Computed values

| formula | functional | remark | result |
|---|---|---|---|
| tetragonal MgF2(101) on TiO2(101) [P42/mnm], lattice match 3 | r2SCAN+rVV10 with HSE06 band edges | - | valence band discontinuity ΔE_v (positive if higher in the film) -2.98 eV; conduction band discontinuity ΔE_c (positive if higher in the film) 3.27 eV |
| tetragonal SrCu2O2(100) on rhombohedral MgB9N(0001) | r2SCAN+rVV10 with HSE06 band edges | - | valence band discontinuity ΔE_v (positive if higher in the film) 0.219 eV; conduction band discontinuity ΔE_c (positive if higher in the film) 0.958 eV |
| Ruddlesden-Popper Ba2ZrS4(101) on rhombohedral SnSb2Te4(0001) | r2SCAN+rVV10 with HSE06 band edges | - | valence band discontinuity ΔE_v (positive if higher in the film) -0.79 eV; conduction band discontinuity ΔE_c (positive if higher in the film) 0.35 eV |
| rhombohedral RbTmS2(0001) on cubic CeO2(111) | r2SCAN+rVV10 with HSE06 band edges | 4f levels left out | valence band discontinuity ΔE_v (positive if higher in the film) 2.53 eV; conduction band discontinuity ΔE_c (positive if higher in the film) 2.23 eV |
| Cmce Ba5Sb4(100) on Pn-3m SiC2N4(100) | r2SCAN+rVV10 with HSE06 band edges | - | valence band discontinuity ΔE_v (positive if higher in the film) 2.63 eV; conduction band discontinuity ΔE_c (positive if higher in the film) -2.22 eV |
| half-Heusler YPtSb(110) on cubic RbBr(100) | r2SCAN+rVV10 with HSE06 band edges | - | valence band discontinuity ΔE_v (positive if higher in the film) 4.78 eV; conduction band discontinuity ΔE_c (positive if higher in the film) 0.0598 eV |
| antiperovskite Sr3BiN(110) on cubic CuI(110) | r2SCAN+rVV10 with HSE06 band edges | - | valence band discontinuity ΔE_v (positive if higher in the film) 1.48 eV; conduction band discontinuity ΔE_c (positive if higher in the film) -0.347 eV |
| P4/nmm WO3(001) on I-43d Bi4Ge3O12(100) | r2SCAN+rVV10 with HSE06 band edges | - | valence band discontinuity ΔE_v (positive if higher in the film) -1.35 eV |